{"compound": "Li2Y2Ge2Mo9O24", "space_group": "R3m", "method": "DFT-r2SCAN", "unit cell volume (hexagonal axes) [Å³]": 1453, "number of formula units Z": 3}
{"compound": "Pt2Si3", "space_group": "P-3m1", "method": "PET-OMAD-S (machine-learned potential)", "unit cell volume (5 atoms) [Å³]": 78.85}